First-principles data

HSE06 hybrid DFT run on zinc-blende SiGe (F4̄3m, no. 216), complex formed by a vacancy on the Si sublattice and a B atom occupying a Si lattice site, an ordered alloy (remark: B_Si–v_Si can rearrange into a lower defect) finished: acceptor ionization energy (0/−) = 0.39 eV, acceptor level (0/−) below Ec = 0.71 eV, double acceptor level (−/2−) above Ev = 0.83 eV, double acceptor level (−/2−) below Ec = 0.26 eV
DSH run on palmierite-type Ba3Nb2O8 (R-3m), -2% biaxial strain in the (10-10) plane finished: calculated bandgap energy = 7.6 eV
r2SCAN meta-GGA run on ScZrRuAg (P4mm), (110) surface, 9.0 Å film finished: surface energy per unit area = 1.5 J m⁻²
DFT (PBEsol) run on In₃CuNiPdY₃ (P6̄, no. 174) finished: bulk modulus = 93 GPa